First-principles data

DFT (PBEsol) gives monoclinic NiWO4 (space group No. 13) (+2% equibiaxial strain in (001)) (remark: not the ground state) a minimum optical phonon frequency ω_min at the Γ point (imaginary modes negative) of 93.26 cm⁻¹.

HSE06+D3(BJ) gives monoclinic ordered WS1.5Te0.5 (space group No. 6) a minimum optical phonon frequency ω_min at the Γ point (imaginary modes negative) of 119.5 cm⁻¹.